{"compound": "rubidium lithium mercury fluoride (Rb2LiHg3F12)", "space_group": "C2", "method": "r2SCAN", "cohesive energy Ec [eV per atom]": 2.69, "density [g cm⁻³]": 5.00}
{"compound": "ruthenium bismuth oxide (Ru2BiO6)", "space_group": "P-31m", "method": "PBEsol", "modulus of rigidity (Hill average) [GPa]": 55.32, "Young's modulus (Voigt–Reuss–Hill average) [GPa]": 146.6, "elastic stiffness coefficient c11 [GPa]": 250.3, "elastic stiffness coefficient c12 [GPa]": 138.2, "elastic stiffness coefficient c13 [GPa]": 111.0, "elastic stiffness coefficient c33 [GPa]": 133.3}
{"compound": "Eu2Ir3Ga9", "space_group": "Cmcm", "method": "r2SCAN", "density of states at the Fermi energy including spin-orbit interaction [per eV per atom]": 0.54}
{"compound": "silver nickel platinum oxide (Ag3Ni3PtO8)", "space_group": "C2/m", "method": "r²SCAN+U", "closest Ni–O contact distance [Å]": 1.94, "closest Pt–O contact distance [Å]": 1.99, "closest Ag–O contact distance [Å]": 2.04}
{"compound": "MnPdAsO6", "space_group": "C2/c", "method": "r²SCAN + spin-orbit coupling", "magnetization due to electron spin [T]": 0.51}
{"compound": "Ag3Sn4SiP6", "space_group": "I-42m", "system": "temperature: 300", "method": "r2SCAN", "lattice contribution to the thermal conductivity at room temperature, maximized over direction (Boltzmann equation, r2SCAN functional) [W m-1 K-1]": 0.75, "r2SCAN-BTE orientationally averaged lattice thermal conductivity at room temperature in the isotopically pure limit [W m-1 K-1]": 0.75, "fractional four-phonon contribution to the inverse lifetime of heat-carrying phonons at room temperature from Boltzmann transport theory at the r2SCAN level [%]": 31.5, "MFP below which phonons contribute 50% of κ_lat at room temperature (r²SCAN, BTE) [nm]": 38.6, "κL along a at room temperature (BTE, r2SCAN) [W m-1 K-1]": 0.75, "κph(300 K) parallel to b from the Peierls–Boltzmann equation at the r²SCAN level [W m-1 K-1]": 0.75}
{"compound": "potassium nickel telluride (K2NiTe2)", "space_group": "C2/m", "method": "PET-OMat-S (machine-learned potential)", "mean atomic volume [Å³ per atom]": 31.9}
{"compound": "Y-Pd-In compound YPd6In5", "space_group": "Cmmm", "method": "r2SCAN", "DOS(EF) [per eV per atom]": 0.33}
{"compound": "ZrTeS", "space_group": "P63mc", "method": "r²SCAN+rVV10", "exfoliation energy per unit area [meV/Å²]": 17.7, "energy of exfoliation [meV/atom]": 75, "electrostatic potential step across the monolayer [eV]": 0.04}
{"compound": "Hf-Ni compound Hf3Ni7", "space_group": "P-1", "system": "(10-2) slab, non-spin-polarized", "method": "r2SCAN", "surface energy γ [J/m^2]": 2.41}
{"compound": "Co-Ag-Cu compound Co3Ag2Cu", "space_group": "C2/m", "method": "EAM (force field)", "wavenumber of the lowest-lying optical phonon at the Brillouin zone centre (negative if imaginary) [1/cm]": 84.83}
{"compound": "Cu-Ga-Sn compound Cu6GaSn", "space_group": "P-6m2", "method": "r2SCAN", "elastic tensor component C11 [GPa]": 188, "elastic tensor component C12 [GPa]": 105, "elastic tensor component C13 [GPa]": 102, "elastic tensor component C33 [GPa]": 231, "elastic tensor component C44 [GPa]": 54.1}
{"compound": "cesium magnesium bismuth antimonide (Cs2Mg2BiSb)", "space_group": "P4mm", "method": "r²SCAN+rVV10", "average electron effective mass [m_0]": 0.32}
{"compound": "ordered HgS0.25Se0.75", "space_group": "R3m", "method": "PBEsol", "wavenumber of the lowest-lying optical phonon at the Brillouin zone centre (negative if imaginary) [1/cm]": 18.62}
{"compound": "Sr-Mg-Al compound SrMg5Al2", "space_group": "Immm", "system": "(121) slab", "method": "r2SCAN", "surface energy γ [J/m^2]": 0.75}
{"compound": "C2H6N4S", "space_group": "C2/c", "method": "r²SCAN+rVV10 shifted to the HSE06 gap", "RI (long-wavelength limit)": 1.86, "electronic contribution to the dielectric constant": 3.46, "real refractive index (589 nm)": 1.91, "birefringence in the long-wavelength limit": 0.287, "589 nm birefringence": 0.323, "Vd": 22}
{"compound": "Pd-Cu compound PdCu6", "space_group": "R-3m", "method": "r2SCAN", "Fermi-level DOS projected onto Pd 4d orbitals (per eV per Pd atom)": 0.23, "Fermi-level DOS projected onto Cu 3d orbitals (per eV per Cu atom)": 0.099}
{"compound": "Hf-Ta-Fe compound Hf3TaFe4", "space_group": "P4/mmm", "method": "PBEsol", "density of states within about 0.2 eV of the Fermi energy [states/eV per atom]": 0.599, "spin polarization near the Fermi level [%]": 56.09, "largest local magnetic moment (spin contribution) [μ_B]": 0.635, "magnetocrystalline anisotropy K per atom (K > 0 for an easy axis) [meV/atom]": -0.006, "K_MCA (> 0 for an easy axis) [MJ/m³]": -0.064, "orbital magnetic moment of the most magnetic element [μ_B]": 0.011}
{"compound": "K3LiSe2", "space_group": "Ibam", "method": "r²SCAN+rVV10", "closest Li–Se contact distance [Å]": 2.70, "closest K–Se contact distance [Å]": 3.18}
{"compound": "a-La0.5Zr0.4Hf0.1O1.75", "method": "r²SCAN+rVV10", "remark": "a learned potential made the glass", "average Born effective charge of Hf [e]": 4.76, "average Born effective charge of La [e]": 4.20, "average Born effective charge of O [e]": -2.62, "average Born effective charge of Zr [e]": 5.02}
{"compound": "MgCu2-type CeNi2", "method": "r2SCAN", "Fermi-level DOS projected onto Ce 5d orbitals (per eV per Ce atom)": 0.58, "Fermi-level DOS projected onto Ce 4f orbitals (per eV per Ce atom)": 2.34, "Fermi-level DOS projected onto Ni 3d orbitals (per eV per Ni atom)": 0.53}
{"compound": "SnAs4Se7", "space_group": "P-3m1", "method": "HSE06 + spin-orbit coupling", "intrinsic conductivity per unit relaxation time (σ/τ) at room temperature [×10¹⁸ per Ω m s]": 0.00096, "intrinsic conductivity per unit relaxation time (σ/τ) at T = 600 K [×10¹⁸ per Ω m s]": 0.11, "intrinsic conductivity per unit relaxation time (σ/τ) at T = 900 K [×10¹⁸ per Ω m s]": 0.60}
{"compound": "Hf3NiCu2Zn3", "space_group": "P-62m", "method": "r2SCAN", "imaginary part of the dielectric constant due to interband transitions at 0.5 eV": 64, "imaginary part of the dielectric constant due to interband transitions at 0.75 eV": 42, "imaginary part of the dielectric constant due to interband transitions at 1 eV": 23, "imaginary part of the dielectric constant due to interband transitions at 1.25 eV": 16, "imaginary part of the dielectric constant due to interband transitions at 1.5 eV": 21, "imaginary part of the dielectric constant due to interband transitions at 2 eV": 25}
{"compound": "Hf-Zn-Al compound Hf2ZnAl3", "space_group": "P63/mmc", "system": "(10-13) slab", "method": "r2SCAN", "surface energy γ [J/m^2]": 1.93}
{"compound": "BeZnSi2P4", "space_group": "I-4", "method": "r2SCAN", "Raman shift of the strongest line [1/cm]": 226, "% of total integrated Raman intensity in the dominant peak": 25, "Raman efficiency of the strongest peak [×10⁻⁹ per cm per sr]": 740, "combined scattering efficiency of all Raman-active modes [×10⁻⁹ per cm per sr]": 3000, "mean optical dielectric constant": 9.13}
{"compound": "ordered Hf0.8Ti0.2S2", "space_group": "P-3m1", "system": "substitutional Nb on the Ti site (Nb_Ti), 1 of 4 replaced", "method": "SevenNet-l3i5+D3(BJ) (machine-learned potential)", "ΔE_sub [eV]": 1.01}
{"compound": "cobalt zirconium sulfide (CoZr2S4)", "space_group": "Cm", "method": "r2SCAN", "VB effective density of states at room temperature [cm⁻³]": 1.2e+20, "ΔE to next VB (same spin) [eV]": 0.03, "E_VBM − E_VBM(opposite spin) [eV]": 0.20}
{"compound": "Li-Mg-Pb compound Li6MgPb2", "space_group": "P-3m1", "method": "r2SCAN", "theoretical band gap with SOC [eV]": 0.00}
{"compound": "Y-Lu-Sc-Pd compound YLu2Sc3Pd6", "space_group": "Immm", "method": "optB88-vdW", "remark": "doubtful: it includes the strain energy of another functional's geometry", "ΔEf [eV per atom]": -0.92}
{"compound": "cesium gallium arsenide (CsGaAs4)", "space_group": "Pnma", "method": "r²SCAN+rVV10", "total magnetic moment per atom [Bohr magnetons per atom]": 0.00}
{"compound": "NbBO4", "space_group": "I41/amd", "method": "AFQMC on cohesion (against r²SCAN+rVV10)", "cohesive energy correction ΔE_coh from AFQMC [eV per atom]": -0.12}
{"compound": "barium gold zinc germanide (Ba2Au4Zn3Ge)", "space_group": "P-4m2", "method": "r2SCAN", "resistivity–mean free path product along the worst axis [×10⁻¹⁶ Ω m²]": 52.8}